NbCo (#221)
functional: r2SCAN
net moment per formula unit: 1.9 μB

C10H8Cl2CuN2 (#15)
functional: r2SCAN+rVV10
net moment per formula unit: 1.00 μB

LuMg2AlTe5 (#166)
functional: r2SCAN+rVV10
net moment per formula unit: 0.00 μB

Ti6AlBi (#38)
functional: r2SCAN
net moment per formula unit: 0.00 μB

ScMn2Co2Ni2SnSb2 (#119)
functional: r2SCAN
remark: the magnetic order is undecided
net moment per formula unit: 0.00 μB

Mg2FeF6 (#136)
functional: r2SCAN+U
remark: the magnetic order is undecided
net moment per formula unit: 4.00 μB

CuZn2ScO4 (#164)
functional: r2SCAN+rVV10
net moment per formula unit: 0.00 μB

AgCrSeTe (R3m)
functional: vdW-DF-cx
remark: another spin order may be lower
net moment per formula unit: 3.0 μB

La3CuSnSe7 (#173)
functional: HSE06
net moment per formula unit: 0.00 μB

Ti3SiC2 (#194)
functional: r2SCAN
net moment per formula unit: 0.00 μB

Cu8N (Fm-3m)
functional: r2SCAN
net moment per formula unit: 0.00 μB

Hf3CuBe5 (#189)
functional: r2SCAN
net moment per formula unit: 0.00 μB

Ba3Hf4O11 (#65)
functional: PBE
net moment per formula unit: 0.00 μB

BaSr2Fe2PbO9 (#164)
functional: TM
remark: another spin order may be lower
net moment per formula unit: 7.93 μB

Li3RhO4 (#12)
functional: r2SCAN
net moment per formula unit: 0.00 μB

L12 CoPt3
functional: mTASK
net moment per formula unit: 3.12 μB

K2AuBi (#63)
functional: r2SCAN
net moment per formula unit: 0.00 μB

Cs2ICl5 (P21/m)
functional: r2SCAN
net moment per formula unit: 0.00 μB

RbAgSnBi2 (Pmc21)
functional: r2SCAN
net moment per formula unit: 0.00 μB

Mn2ZnCuIn8 (#89)
functional: PBE
net moment per formula unit: 0.13 μB

ScWC2 (#62)
functional: r2SCAN
net moment per formula unit: 0.00 μB

ScPtIn (Pnma)
functional: PBE
net moment per formula unit: 0.00 μB

Hf3FeN (#63)
functional: r2SCAN
net moment per formula unit: 0.00 μB

Tb4N2Se3 (C2/m)
functional: r2SCAN+rVV10
remark: 4f moments left out
net moment per formula unit: 0.00 μB